## Ga2Al2NAsP2 in Cm
PBE results
conventional cell volume: 590.5 Å³
number of atoms in the cell: 32

## Bi2KNi2SbZr2 in P3m1
r2SCAN results
volume of the conventional unit cell (8 atoms): 200.8 Å³
volume per atom: 25.10 Å³